Computed values

HSE predicts that O vacancy in amorphous Y2O3 (mean over sites) (remark: this method missed its lab check; a learned potential made the glass; often inside a band) has a vertical level above valence band (charge +1 to 0) of 5.18 eV and a vertical level below conduction band (charge +1 to 0) of 0.02 eV.
r²SCAN predicts that Sr2GeO4 in Pnma has a volume of 14.9 Å³ per atom.
r²SCAN predicts that La2Ir2Au in Immm (remark: elastically unstable) has an elastic constant (C44) of 13.2 GPa, an elastic constant (C55) of 24.9 GPa and an elastic constant (C66) of -1.2 GPa.
r2SCAN+U predicts that InPuO4(OH)2 in P-1 has a sizes of spin moments (with spin-orbit coupling, Pu) of 0.97 μB.
r2SCAN+U predicts that BaLa4Cu4FeO13 in P4/m has a magnetic moment of 0.00 μB per atom.
r²SCAN predicts that Fe16SiC4 in C2/m has a resistivity times mean free path along worst axis of 18.9 ×10⁻¹⁶ Ω m² and a spin polarisation of current of 53 %.
r²SCAN predicts that Zr4Pt2N in Fd-3m has a rms displacement along one axis at 298 K (Zr) of 0.071 Å, a rms displacement along one axis at 298 K (Pt) of 0.085 Å and a rms displacement along one axis at 298 K (N) of 0.071 Å.
r²SCAN predicts that PaTa3O10 in Fddd has a calculated least direct gap with spin-orbit coupling of 3.42 eV.
GGA-PBEsol predicts that Cu2CdI4 in I-42m has a lowest optical phonon at the zone centre (negative if imaginary) of 45.60 cm⁻¹.
r2SCAN with independent particles and HSE06's gap, where absorption reaches 1 per μm predicts that Ca2Hf3O8 in C2/m (gap: HSE06, wavelength: 589, thickness: 500) (remark: by direct transitions alone, 0.45 eV above the indirect gap) has a photon energy at which absorption reaches 1 per μm of 6.29 eV.
r2SCAN+U gives Rb2CrF6 in Fm-3m an elastic constant (C11) of 26.2 GPa, an elastic constant (C12) of 17.9 GPa and an elastic constant (C44) of 9.6 GPa.
r²SCAN gives CrSi2O5 in Pnma a largest atomic moment of 2.89 μB, a magnetisation of 0.00 T and a lead of parallel spins over the best other order of -181 meV per magnetic atom.
HSE predicts that PaGeO4F in C2/m has a calculated least direct gap of 4.83 eV, a calculated band gap with spin-orbit coupling of 4.76 eV and a calculated least direct gap with spin-orbit coupling of 4.76 eV.
r²SCAN gives Fe5Ni in P-3m1 a volume of 11.6 Å³ per atom.
r2SCAN with HSE06 band edges predicts that a Si-on-Ga substitution in AgCuGa2O4 in P-6m2 (at the defect's most favorable μ limit) has a formation energy with Fermi level in mid gap of 1.32 eV.
r2SCAN with spin–orbit coupling predicts that TlAcO3 in P21/m has a valence spin splitting of 0.00 meV, a valence spin splitting coefficient α of 0.00 eV Å, a conduction spin splitting of 0.00 meV and a conduction spin splitting coefficient α of 0.00 eV Å.